Simulation summary

r²SCAN predicts that In2NiZr (Cmcm) has a reflectance (450 nm) of 46 %, a reflectance (550 nm) of 47 %, a reflectance (633 nm) of 53 % and a reflectance (650 nm) of 52 %.
r²SCAN gives GeMg2N4Sn (Pmn21) (absolute temperature 600 K) a frequency below which heat is carried in 100 nm grains (50%) of 107 cm-1 and a frequency below which heat is carried in 100 nm grains (90%) of 291 cm-1.
r2SCAN+U gives Cs2F6MoTl (Fm-3m) an other spins edge below the valence band top of 1.33 eV and an other spins edge above the conduction band bottom of 0.22 eV.
r²SCAN gives Ga2KO6V (C2/c) a quadrupole coupling size (Ga) of 13.7 MHz, a highest NQR line (Ga) of 7.60 MHz, a field gradient Vzz (V) of -2.07 ×10²¹ V/m², a field gradient's asymmetry (V) of 0.75, a quadrupole coupling size (V) of 2.60 MHz and a highest NQR line (V) of 0.523 MHz.
r²SCAN predicts that Mn2Se4Zr (P4122) has a Curie temperature of 129 K, a mean field temperature of 214 K, a Curie Weiss temperature of -314 K and a magnon bandwidth of 24 meV.
r²SCAN gives the Mössbauer hyperfine parameters of 99Ru in La2Ni3P4Ru (P-4m2) an isomer shift against Ru metal (Ru) of -0.43 mm/s, a quadrupole coupling (Ru) of -0.62 mm/s, a field gradient Vzz (Ru) of -7.95 ×10²¹ V/m² and a field gradient's asymmetry (Ru) of 0.00.
r²SCAN gives Au11BaGe (C2/m) a plasma frequency of 4.09 eV, a rms Fermi velocity of 7.08 ×10⁵ m/s, a resistivity times mean free path of 22.0 ×10⁻¹⁶ Ω m², a lowest plasma frequency of 3.89 eV, a highest plasma frequency of 4.39 eV and a resistivity times mean free path along best axis of 19.8 ×10⁻¹⁶ Ω m².
r2SCAN+rVV10 gives SnSr5Te6 (C2/m) an energy of formation of -1.72 eV/atom.
r²SCAN predicts that La2Rh4Sb3Y (P-4m2) has a net spin moment (with spin-orbit coupling) of 0.89 μB per formula unit.
r²SCAN predicts that AgIn3Sc12 (P4/mmm) has a volume of 22.8 Å³/atom.
r²SCAN predicts that Hf2RuSi2 (Immm) has a field gradient Vzz (Hf) of 5.17 ×10²¹ V/m², a field gradient's asymmetry (Hf) of 0.37, a quadrupole coupling size (Hf) of 422 MHz, a highest NQR line (Hf) of 89.1 MHz, a field gradient Vzz (Ru) of 3.18 ×10²¹ V/m² and a field gradient's asymmetry (Ru) of 0.58.
r2SCAN+rVV10 predicts that C12H15NO6 (P21) has a hole mass (along b) of 19 m_e and a hole mass (at 9° from [101]) of 41 m_e.
HSE predicts that a C atom occupying a N lattice site neighboring a N vacancy in GaN has a transition level above valence band (+2/0) of 0.89 eV and a transition level below conduction band (+2/0) of 2.30 eV.
GGA-PBEsol predicts that CuPdPtSn (I-4m2) has an elastic Debye temperature of 263.2 K.
HSE predicts that a Ge atom occupying an As lattice site in AlAs has a transition level above valence band (+1/0) of 0.13 eV, a transition level below conduction band (+1/0) of 1.96 eV, a transition level above valence band (0/-1) of 0.52 eV and a transition level below conduction band (0/-1) of 1.58 eV.
r²SCAN predicts that RbMn(CN)3 (P21/c) has a mean Bader basin volume (Rb) of 28.5 Å³, a mean Bader basin volume (Mn) of 8.8 Å³, a mean Bader basin volume (C) of 11.2 Å³ and a mean Bader basin volume (N) of 20.4 Å³.
CHGNet 0.3.0 (machine-learned potential) gives CdS2Sn (C2/m) (under biaxial strain of +1.2% in the (001) plane) (remark: without LO-TO splitting) a top optical phonon of 191 cm-1.
r2SCAN+rVV10 gives CdHgTe2 (Pbcn) a bulk over shear modulus of 2.31, a longitudinal sound speed of 2.16 km/s, a transverse sound speed of 1.13 km/s, a mean sound speed of 1.27 km/s, a Debye temperature of 117 K and a minimum lattice thermal conductivity of 0.24 W/(m K).
r²SCAN predicts that the (011) surface of Sr2SiS4 (P21/m) (ending in SrS over S) has a tensile surface stress averaged over directions of 0.2 N/m.
HSE06 with spin–orbit coupling gives electron carriers in O3TaZn (P-1) a Seebeck coefficient at 900 K (doping 1e+18 per cm³) of -672 μV/K, a Seebeck coefficient at 900 K (doping 1e+19 per cm³) of -474 μV/K, a Seebeck coefficient at 900 K (doping 1e+20 per cm³) of -282 μV/K and a Seebeck coefficient at 900 K (doping 1e+21 per cm³) of -120 μV/K.
r²SCAN predicts that BaZnO2 (Cmcm) (+3% biaxial strain in the (010) plane) has a mean lattice thermal conductivity at 300 K of 3.517 W/(m K) and a mean lattice thermal conductivity at 300 K with a single isotope of each element of 3.532 W/(m K).
r²SCAN predicts that La2P4Rh7 (Pmn21) has an energy of formation of -1.09 eV/atom.
r²SCAN gives Ba3N4Sn3 (P4/nmm) (remark: the magnetic order is undecided) a largest atomic moment of 0.06 μB, a magnetisation of 0.03 T and a size of the spin polarisation at Fermi level of 13 %.
HSE06 with spin–orbit coupling predicts that electron carriers in IrLuSi (Pnma) has a Seebeck coefficient at 600 K (doping 1e+18 per cm³) of -12 μV/K, a Seebeck coefficient at 600 K (doping 1e+19 per cm³) of -12 μV/K, a Seebeck coefficient at 600 K (doping 1e+20 per cm³) of -13 μV/K and a Seebeck coefficient at 600 K (doping 1e+21 per cm³) of -17 μV/K.
HSE06 with spin–orbit coupling gives Cd4S3Te (R3m) a undoped Seebeck coefficient (300 K) of -218 μV/K, a undoped Seebeck coefficient (600 K) of -136 μV/K and a undoped Seebeck coefficient (900 K) of -114 μV/K.
r²SCAN gives Nb4PdIn (Cmmm) an elastic constant (C44) of 56.6 GPa, an elastic constant (C55) of 45.6 GPa and an elastic constant (C66) of 79.3 GPa.
r²SCAN predicts that the (001) surface plane of Ba12O19V4 (C2/m) (outermost layer a half-occupied layer of Ba2O, subsurface Ba) has a tensile surface stress averaged over directions of 0.3 N/m.
r2SCAN+rVV10 predicts that γ-AgI (110) grown on tetragonal CuAlSe2 (110) has a work of separation of 0.351 J/m², a shortest distance across of 2.58 Å and an interface dipole of -0.375 eV.
HSEsol gives Cl3Cr (C2/m) an energy of formation of -1.48 eV/atom. In the lab, it shows a formation enthalpy of -1.45 eV/atom (monoclinic).
SOGGA11 gives a Co atom occupying an Al lattice site in Al6Ge5 (R-3c) (1/24 substitution) (remark: doubtful: it includes the strain energy of another functional's geometry) a substitution energy of 1.58 eV.
r²SCAN gives Mg5CrS6 (C2/m) a density of 2.90 g/cm³.
r2SCAN+rVV10 gives TiO2 (112) [I41/amd] grown on tetragonal SnO (001) a work of separation of 0.481 J/m², a shortest distance across of 2.84 Å and an interface dipole of 1.14 eV.